r2SCAN+rVV10 run on rhombohedral ordered PbTe₀.₅S₀.₅ [R-3m] finished: theoretical Eg (direct) = 0.82 eV